DFT results

According to DFT (LDA), IrPtSi2 [Pmn21, orthorhombic] has a unit cell volume of 114.8 Å³ and a number of formula units Z of 2.
According to HSE06+D3, C5H5BrIN [P21/m, monoclinic] has a unit cell volume of 388.5 Å³ and a number of formula units Z of 2.
According to DFT-PBEsol, NaKSe [F-43m, cubic] has a unit cell volume of 381.2 Å³, a number of atoms in the cell of 12 and a volume per atom of 31.77 Å³.
According to r²SCAN+rVV10, SrMgTe2 [P21/c, monoclinic] has a unit cell volume of 557.1 Å³ and a number of atoms in the cell of 16.
According to DFT (r2SCAN), YCuAu [Cmcm] has a unit cell volume of 235.7 Å³ and a number of atoms in the cell of 12.
According to MACE-MPA-0 (machine-learned potential), HfZr3O8 [Pmmm] has a unit cell volume (12 atoms) of 135.6 Å³.
According to GFN1-xTB (tight binding), GaAlP2 [R3m, rhombohedral] has a unit cell volume (hexagonal axes) of 526.3 Å³ and a number of atoms in the cell of 24.
According to DFT-PBE, B2 RuAl has a unit cell volume (2 atoms) of 27.24 Å³.